Computed values

When SrCl4 (P-1) is calculated with r2SCAN, the elastic shear modulus is 5 GPa and the Young's modulus is 14 GPa.